formula, space group, functional, result
trigonal Rb₂Ca₇, P3̄m1, r²SCAN+rVV10, unit cell volume 439.7 Å³; number of atoms in the cell 9; volume per atom 48.85 Å³
orthorhombic LaIrAuAl₅, Imm2, PET-OMAD-S (machine-learned potential), unit cell volume (Z = 2) 296.5 Å³; volume per atom 18.53 Å³
orthorhombic Cr₂MoCo₅, Cmmm, PET-OMat-S (machine-learned potential), unit cell volume (16 atoms) 180.1 Å³
tetragonal Co₂Pt₂N, I4/mmm, DFT (r2SCAN), unit cell volume 119.2 Å³; number of atoms in the cell 10
orthorhombic Fe₃O₅(OH), Cmc2₁, r²SCAN+U, unit cell volume (Z = 4) 446.8 Å³
triclinic YCuW₂O₈, P1̄, vdW-DF-cx, unit cell volume (Z = 1) 153.1 Å³
AlSb2Te2Br5, P-1, r²SCAN+D4, unit cell volume 726.0 Å³; number of formula units Z 2; volume per atom 36.30 Å³
orthorhombic La₄RuZn₃, Fmmm, PET-OMat-S (machine-learned potential), unit cell volume (32 atoms) 818.6 Å³
rhombohedral Sb₂SeTe₂, R3m, PBE+D3(BJ), unit cell volume (hexagonal axes) 443.0 Å³; number of formula units Z 3; volume per atom 29.54 Å³
MgZn3O4, Pmm2, SCAN, unit cell volume 94.21 Å³; number of formula units Z 1
trigonal Mn₂AlO₆, P3̄1m, r²SCAN+rVV10, unit cell volume (Z = 1) 80.02 Å³; volume per atom 8.891 Å³
orthorhombic InBrF₂, Cmcm, r²SCAN+rVV10, unit cell volume 350.4 Å³; number of formula units Z 4; volume per atom 21.90 Å³
NaLiSn, P63/mmc, r²SCAN+rVV10, unit cell volume (6 atoms) 133.5 Å³
rhombohedral ordered Al₁.₅In₀.₅S₃, R3, MACE-MPA-0 (machine-learned potential), "unit cell volume (hexagonal axes, 30 atoms) 562.1 Å³"
trigonal Cd₄OTe₃, P3m1, HSE12, unit cell volume 241.1 Å³; number of formula units Z 1; volume per atom 30.14 Å³
monoclinic strontium gallate (SrGa₂O₄), P2₁/c, DFT (LDA), unit cell volume (56 atoms) 767.2 Å³; volume per atom 13.70 Å³